Computed values

DFT-PBEsol predicts that InGaBi2 [No. 156] (remark: doubtful; metallic, and in good metals electrons carry most of the heat; the lattice part leaves out scattering by electrons, so may be too high) has a lattice thermal conductivity at room temperature, averaged over x, y and z of 1.832 W/m·K, a κL (⊥ c, 300 K) of 1.843 W/m·K and an average κL at room temperature (isotopically pure) of 1.833 W/m·K.

PET-OMat-S (machine-learned potential) predicts that SnGeSi4 [No. 44] (at a pressure of 2 GPa) has a lattice thermal conductivity at room temperature, averaged over x, y and z of 42.15 W/m·K and an average κL at room temperature (isotopically pure) of 47.05 W/m·K.

PET-OMat-S (machine-learned potential) predicts that CdAs2 [No. 98] has a lattice thermal conductivity at room temperature, averaged over x, y and z of 1.921 W/m·K, a κL (⊥ c, 300 K) of 1.423 W/m·K, a lattice thermal conductivity in the c direction at room temperature of 2.917 W/m·K and an average κL at room temperature (isotopically pure) of 1.930 W/m·K.

DFT-r2SCAN gives Ba2HfO4 [No. 139] (remark: doubtful) a lattice thermal conductivity at room temperature, averaged over x, y and z of 4.432 W/m·K, a κL (⊥ c, 300 K) of 4.966 W/m·K, a lattice thermal conductivity in the c direction at room temperature of 3.365 W/m·K and an average κL at room temperature (isotopically pure) of 4.442 W/m·K.

PET-OMAD-S (machine-learned potential) gives ZnO [No. 87] a lattice thermal conductivity at room temperature, averaged over x, y and z of 10.69 W/m·K, a κL (⊥ c, 300 K) of 9.244 W/m·K, a lattice thermal conductivity in the c direction at room temperature of 13.57 W/m·K and an average κL at room temperature (isotopically pure) of 11.05 W/m·K. In experiments on ZnO (P63mc), the thermal conductivity is 54 W/(m K) (single crystal, along c, 300 K). In experiments on ZnO (wurtzite, P63mc), the thermal conductivity is 60 W/(m K) (300 K) and the thermal conductivity is 60 W/(m K) (in the basal plane).

PET-MAD-S 1.6 (machine-learned potential) predicts that ScAl3N4 [No. 38] has a lattice thermal conductivity at room temperature, averaged over x, y and z of 89.45 W/m·K and an average κL at room temperature (isotopically pure) of 89.52 W/m·K.